Simulation summary

With r2SCAN, we obtain for YPd4Ga8 (I4/mmm) (remark: metallic, and in good metals electrons carry most of the heat) a bulk over shear modulus of 2.45, a longitudinal sound speed of 4.68 km/s, a transverse sound speed of 2.41 km/s, a mean sound speed of 2.69 km/s, a Debye temperature of 317 K and a minimum lattice thermal conductivity of 0.82 W/(m K).

Calculations on electrons in Ag3PSe4 (I-42m) with HSE06+SOC yield a highest power factor over relaxation time (300 K) of 1.5 ×10¹⁰ W/(m K² s), a highest power factor over relaxation time (600 K) of 7.5 ×10¹⁰ W/(m K² s) and a highest power factor over relaxation time (900 K) of 18 ×10¹⁰ W/(m K² s).

Calculations on Ni3Ge (I4/mmm) with rev-vdW-DF2 yield a density of states within about 0.2 eV of the Fermi level of 0.648 states/eV per atom and a mean Fermi velocity of 3.744 10⁵ m/s.

Calculations on GaReI6 (P21/m) with r²SCAN+rVV10 yield a density of 4.95 g/cm³, an energy above competing phases of 36 meV/atom and a cohesive energy of 2.74 eV/atom.

Calculations on the (103) face of FeCoAl2 (Imma) with r2SCAN yield a work function of 3.78 eV.

With r²SCAN with HSE06 band edges, we obtain for a N self-interstitial (N_i) in Ba2Si5N8 (Pmn21) a zero phonon line (hole capture at charge -1) of 2.17 eV, a relaxation energy (hole capture at charge -1) of 0.82 eV, a mean phonon energy (hole capture at charge -1) of 95 meV, a lower bound on the Huang Rhys factor (hole capture at charge -1) of 8.6, a classical barrier to nonradiative capture (hole capture at charge -1) of 0.55 eV and an emission peak if radiative (hole capture at charge -1) of 1.35 eV.

With r²SCAN+SOC, we obtain for Cu(C4H4N2)(SCN) (P21) a undoped conductivity over relaxation time (900 K) of 0.0021 ×10¹⁸ per Ω m s.

With HSE06, we obtain for Ba2GeO4 (I4/mmm) (uniaxially strained by +1% along [001]) a lattice constant a of 3.972 Å, a lattice constant c of 13.17 Å, a density of 6.575 g/cm³, a mean distance to the nearest neighbour of 2.148 Å, a shortest distance from O to its first shell of neighbours of 1.868 Å and a longest distance from O to its first shell of neighbours of 1.986 Å. In the lab, unstrained Ba2GeO4 (orthorhombic, Pnma) shows a density of 5.71 g/cm³.

With r2SCAN, we obtain for a dilute solid solution of arsenic in Ti2AlN (P63/mmc) (remark: it replaces Al; with a chemical potential of -0.78 eV for the replaced atom) a heat of solution from its element of -1.08 eV.

With r²SCAN with HSE06 band edges, we obtain for a N monovacancy (V_N) in Ca2ZnN2 (I4/mmm) (remark: further charges may be stable) a transition level above valence band (+1/0) of 1.56 eV and a transition level below conduction band (+1/0) of 0.08 eV.

With r²SCAN+rVV10, we obtain for LaAgSb2 (P4/nmm) an interband ε2 (3 eV) of 18 and an interband ε2 (5 eV) of 7.5.

With r2SCAN, we obtain for Sr9H14O2 (P-3) a distance to the next valence band of 0.39 eV.

Calculations on α-AuTi3 (Pm-3m) with HSE06 yield a lowest optical phonon at the zone centre (negative if imaginary) of 137.8 cm⁻¹.

With r²SCAN+SOC, we obtain for holes in the valence band of Zr2NiRuSb2 (I-42d) (remark: The undoped crystal's own electrons and holes change the coefficient by 10 μV/K or more up to 10¹⁸ per cm³ at 600 K and up to 10¹⁹ at 900 K, and the second set's often at heavier doping and lower temperature too. Those values, of which some even have their sign reversed, hang on the gap, and on giving electrons and holes the same relaxation time. HSE06 gives these bands a gap of 0.83 eV) a highest power factor over relaxation time (300 K) of 23 ×10¹⁰ W/(m K² s), a highest power factor over relaxation time (600 K) of 53 ×10¹⁰ W/(m K² s) and a highest power factor over relaxation time (900 K) of 70 ×10¹⁰ W/(m K² s).

Calculations on TaNiGa (F-43m) with r2SCAN yield a nearest neighbours (Ni–Ga) of 2.47 Å and a nearest neighbours (Ta–Ni) of 2.47 Å.

With r²SCAN+rVV10, we obtain for SrCaRhSi (R3m) a field gradient Vzz (Sr) of -3.83 ×10²¹ V/m², a field gradient's asymmetry (Sr) of 0.00, a quadrupole coupling size (Sr) of 28.3 MHz, a highest NQR line (Sr) of 4.71 MHz, a field gradient Vzz (Ca) of -0.16 ×10²¹ V/m² and a field gradient's asymmetry (Ca) of 0.00.

Calculations on Mg3In4Ga (C2/m) with r2SCAN yield a resistivity times mean free path along worst axis of 13.3 ×10⁻¹⁶ Ω m².

With r²SCAN+rVV10, we obtain for Rb2Y2PaS6 (C2/m) a sizes of spin moments (with spin-orbit coupling, Pa) of 0.82 μB and a net spin moment (with spin-orbit coupling) of 0.93 μB per formula unit.

Calculations on La2Ag5Al3 (P-4m2) with r2SCAN yield a plasma frequency of 3.61 eV, a rms Fermi velocity of 4.26 ×10⁵ m/s, a resistivity times mean free path of 17.5 ×10⁻¹⁶ Ω m², a lowest plasma frequency of 2.86 eV, a highest plasma frequency of 3.92 eV and a resistivity times mean free path along best axis of 14.8 ×10⁻¹⁶ Ω m².

Calculations on free carriers (electrons) in Ta3SBr7 (Cm) with r²SCAN+SOC (remark: The undoped crystal's own electrons and holes change the coefficient by 10 μV/K or more up to 10¹⁹ per cm³ at 900 K, and the second set's often at heavier doping and lower temperature too. Those values hang on the gap, and on giving electrons and holes the same relaxation time. r2SCAN usually makes a gap too narrow. HSE06 gives these bands a gap of 1.58 eV) yield a Seebeck coefficient at 600 K (doping 1e+18 per cm³) of -735 μV/K, a Seebeck coefficient at 600 K (doping 1e+19 per cm³) of -542 μV/K, a Seebeck coefficient at 600 K (doping 1e+20 per cm³) of -344 μV/K and a Seebeck coefficient at 600 K (doping 1e+21 per cm³) of -146 μV/K.

Calculations on ZrBi2 (C2/m) with r²SCAN+rVV10 yield a volume of 27.3 Å³/atom.

Calculations on MgRu4Si3 (P4/mmm) with r2SCAN yield a shear modulus of 125 GPa, a Young's modulus of 320 GPa, a Poisson ratio of 0.28, a density of 8.38 g/cm³, a hydrostatic bulk modulus of 242 GPa and a universal anisotropy index of 0.11.

Calculations on Fe3Rh3Pd2 (Immm) with r2SCAN yield a states at the Fermi level of 0.56 per eV per atom.

With r²SCAN+rVV10, we obtain for RaHfSe3 (C2/m) a computed least direct gap with spin-orbit coupling of 0.05 eV.